First-principles data

With r2SCAN+rVV10, we obtain for C₁₀H₁₀AuN₂O₂S₈ (P2₁/c) a C 2p electron count per atom (filled states) of 2.5, a normalized first moment of the occupied C 2p projected density of states about E_F of -6.17 eV, an O 2p electron count per atom (filled states) of 4.7, a normalized first moment of the occupied O 2p projected density of states about E_F of -4.43 eV, a S 3p electron count per atom (filled states) of 4.1 and a normalized first moment of the occupied S 3p projected density of states about E_F of -3.68 eV. Calculations on the hexagonal WSe₂(0001)/rhombohedral Sb₂Te₂Se(0001) interface with r2SCAN+rVV10 yield a work of separation of 0.288 J/m², a shortest distance across the interface of 3.66 Å and an interface dipole Δ of -0.0107 eV.